DFT results

| compound | space group | experiment | functional | T$_{c}$ obtained by solving the anisotropic Eliashberg equations [K] |
|---|---|---|---|---|
| Ra3SrBi2 | Immm | - | anisotropic Eliashberg theory in PBEsol | 0.4 |
| Zr$_{2}$BeB$_{3}$ | Pmm2, no. 25 | - | anisotropic Eliashberg theory in PBEsol | 0.0 |
| Hg$_{6}$In$_{5}$ | P4/mmm, no. 123 | - | anisotropic Eliashberg theory in PBEsol | 4.9 |
| V$_{4}$AlGeC$_{2}$ | P$\bar{6}$m2, no. 187 | - | anisotropic Eliashberg theory in PBEsol | 0.0 |
| AuTl$_{2}$ | I4/mcm, no. 140 | superconducting temperature = 4.2 K (C16) | anisotropic Eliashberg theory in PBEsol | 2.1 |
| Ca$_{2}$Cu$_{2}$Ga | Immm, no. 71 | - | anisotropic Eliashberg theory in PBEsol | 0.0 |
| Li$_{4}$GaGe$_{3}$ | P4/mmm, no. 123 | - | anisotropic Eliashberg theory in PBEsol | 3.3 |
| CaRh$_{6}$SiP$_{3}$ | P$\bar{6}$m2, no. 187 | - | anisotropic Eliashberg theory in PBEsol | 0.1 |
| Ni$_{5}$InP | P4/mmm, no. 123 | - | anisotropic Eliashberg theory in PBEsol | 0.0 |
| Y$_{2}$TcH$_{6}$ | Fm$\bar{3}$m, no. 225 | - | anisotropic Eliashberg theory in PBEsol | 19.9 |
| Zr$_{2}$Pd | I4/mcm, no. 140 | - | anisotropic Eliashberg theory in PBEsol | 5.6 |
| NaSn$_{2}$ | P6/mmm, no. 191 | - | anisotropic Eliashberg theory in PBEsol | 2.4 |
| CsCl-type YZn | - | superconducting temperature = 0.33 K | anisotropic Eliashberg theory in PBEsol | 4.4 |
| Ba2BiSb2 | Immm | - | anisotropic Eliashberg theory in PBEsol | 7.0 |